According to r2SCAN+U, UNaO2F2 (P2_1/c, #14) has a mean atoms-in-molecules (AIM) charge on Na of 0.91 e, a mean atoms-in-molecules (AIM) charge on U of 2.96 e, a mean atoms-in-molecules (AIM) charge on O of -1.17 e and a mean atoms-in-molecules (AIM) charge on F of -0.76 e.
At the MACE-MPA-0 (machine-learned potential) level, PtVTa2 (P4/mmm, #123) shows a lowest zone-center optical phonon frequency (negative if imaginary) of 81.70 cm-1.